First-principles data

| Crystal | Space group | Case | Method | Remark | Result |
|---|---|---|---|---|---|
| ordered Hf0.25Zr0.75O2 | P-1 | electrons | HSE06 with spin–orbit coupling | - | thermopower at 600 K for a doping level of 1e+18 cm⁻³ -685 uV/K; thermopower at 600 K for a doping level of 1e+19 cm⁻³ -487 uV/K; thermopower at 600 K for a doping level of 1e+20 cm⁻³ -291 uV/K; thermopower at 600 K for a doping level of 1e+21 cm⁻³ -117 uV/K |
| barium indium telluride BaIn2Te4 | Cccm | electrons | r2SCAN with spin–orbit coupling | - | thermopower at 600 K for a doping level of 1e+18 cm⁻³ -431 uV/K; thermopower at 600 K for a doping level of 1e+19 cm⁻³ -241 uV/K; thermopower at 600 K for a doping level of 1e+20 cm⁻³ -110 uV/K |
| cubic zirconium pyrophosphate | Pa-3 | electrons | r2SCAN with spin–orbit coupling | - | thermopower at 600 K for a doping level of 1e+18 cm⁻³ -696 uV/K; thermopower at 600 K for a doping level of 1e+19 cm⁻³ -498 uV/K; thermopower at 600 K for a doping level of 1e+20 cm⁻³ -301 uV/K; thermopower at 600 K for a doping level of 1e+21 cm⁻³ -118 uV/K |
| holmium rhodium carbide HoRh3C | Pm-3m | holes | HSE06 | - | thermopower at 600 K for a doping level of 1e+18 cm⁻³ 4 uV/K; thermopower at 600 K for a doping level of 1e+19 cm⁻³ 5 uV/K; thermopower at 600 K for a doping level of 1e+20 cm⁻³ 11 uV/K; thermopower at 600 K for a doping level of 1e+21 cm⁻³ 92 uV/K |
| CsAs4F13 | I-4 | holes | r2SCAN with spin–orbit coupling | The holes are so heavy that they may hop rather than move in bands, which the calculation assumes | thermopower at 600 K for a doping level of 1e+18 cm⁻³ 779 uV/K; thermopower at 600 K for a doping level of 1e+19 cm⁻³ 580 uV/K; thermopower at 600 K for a doping level of 1e+20 cm⁻³ 382 uV/K; thermopower at 600 K for a doping level of 1e+21 cm⁻³ 183 uV/K |
| Cd2GeAs4 | Pnma | electrons | r2SCAN with spin–orbit coupling | The undoped crystal's own electrons and holes change the coefficient by 10 μV/K or more up to 10¹⁸ per cm³ at 600 K and up to 10¹⁹ at 900 K, and the second set's often at heavier doping and lower temperature too. Those values hang on the gap, and on giving electrons and holes the same relaxation time. r2SCAN usually makes a gap too narrow. HSE06 gives these bands a gap of 0.66 eV | thermopower at 600 K for a doping level of 1e+18 cm⁻³ -386 uV/K; thermopower at 600 K for a doping level of 1e+19 cm⁻³ -282 uV/K; thermopower at 600 K for a doping level of 1e+20 cm⁻³ -152 uV/K; thermopower at 600 K for a doping level of 1e+21 cm⁻³ -37 uV/K |
| MgS (magnesium sulfide) | R3m | holes | r2SCAN with spin–orbit coupling | - | thermopower at 600 K for a doping level of 1e+18 cm⁻³ 742 uV/K; thermopower at 600 K for a doping level of 1e+19 cm⁻³ 545 uV/K; thermopower at 600 K for a doping level of 1e+20 cm⁻³ 351 uV/K; thermopower at 600 K for a doping level of 1e+21 cm⁻³ 182 uV/K |
| In2GeTe | I-42d | holes | HSE06 with spin–orbit coupling | - | thermopower at 600 K for a doping level of 1e+18 cm⁻³ 428 uV/K; thermopower at 600 K for a doping level of 1e+19 cm⁻³ 336 uV/K; thermopower at 600 K for a doping level of 1e+20 cm⁻³ 171 uV/K; thermopower at 600 K for a doping level of 1e+21 cm⁻³ 66 uV/K |